Calculated properties

Au2AgGa (P4/mmm); PBEsol; in-plane ρλ product 7.850 10⁻¹⁶ Ω m²; c-axis resistivity scaling figure of merit (ρ_0λ) 9.376 10⁻¹⁶ Ω m²
Ti5GeSb3 (P63/mcm); r2SCAN; magnitude of C_Q(Sb) 110 MHz; maximum antimony nuclear quadrupole resonance (NQR) frequency 29.4 MHz
Pb3MoO6 (Pnma), gap: G0W0, wavelength: 193, period: 100, width: 30, height: 150; r2SCAN with the gap of G0W0@r2SCAN, with independent particles; n_film(193 nm) 2.68; k (film, λ = 193 nm) 0.98
LaCr2Al20 (Fd-3m); r2SCAN; g(E_F) 0.44 per eV per atom
BaAs2O6 (C2/c), oxygen vacancy (V(O)), Wyckoff site 8f, x = 0.18, y = 0.38, z = 0.04; r2SCAN with HSE06 band edges (remark: further charges may be stable); E_ZPL (hole capture, initial charge +1) 2.56 eV; d_FC (hole capture, initial charge state +1) 1.82 eV; average phonon energy ⟨ħω⟩ for hole trapping at a defect of charge +1 50 meV; lower bound on the electron–phonon coupling strength (Huang–Rhys S) for hole capture at defect charge +1 36.5; classical barrier for nonradiative hole capture in charge state +1 0.08 eV
C7H10N2O6 (P21); r2SCAN+rVV10; energy separation between the two highest valence bands 0.01 eV
TaRu3 (P-6m2), neutral tantalum vacancy (V(Ta)), tantalum-rich environment; r2SCAN; energy of formation with atoms fixed at their unrelaxed positions 2.02 eV; variation of the total magnetic moment 0.0 Bohr magnetons
Rb3FeS3 (P21/c), for T = 300 K; r2SCAN+rVV10; cubic anharmonic force as a percentage of the harmonic force at classical thermal displacements 24; four-phonon scattering as a percentage of all scattering of heat-carrying phonons 21; coherence contribution to lattice thermal conductivity in percent 48
Li2Pd (P6/mmm), p-type carriers; r2SCAN+SOC (remark: The undoped crystal's own electrons and holes change the coefficient by 10 μV/K or more up to 10²¹ per cm³ at 300 K, up to 10²¹ at 600 K and up to 10²¹ at 900 K, and the second set's often at heavier doping and lower temperature too. Those values, of which some even have their sign reversed, hang on the overlap, and on giving electrons and holes the same relaxation time. HSE06 gives these bands no gap); thermopower S with 1e+18 carriers/cm³ at room temperature -3 uV/K; thermopower S with 1e+19 carriers/cm³ at room temperature -3 uV/K; thermopower S with 1e+20 carriers/cm³ at room temperature -3 uV/K; thermopower S with 1e+21 carriers/cm³ at room temperature -4 uV/K
BiGeF7 (P21), for T = 300 K; r2SCAN; a-axis lattice thermal conductivity 1.1 W/(m K); lattice contribution to the b-axis thermal conductivity 1.2 W/(m K); κ_L,c 1.1 W/(m K)
cubic LaH2 (111)/orthorhombic BeSiN2 (010) stack; r2SCAN+rVV10 (remark: this method failed a lab check: work of separation); ideal work of separation (W_sep) 2.16 J/m^2
film of Sc3CoC4 on ZnTe (001); r2SCAN; interfacial energy -0.27 J/m^2